Calculated properties

trigonal NaCaCeCl6 (P-31c, #163)
functional: r²SCAN+U
magnetization: 0.044 T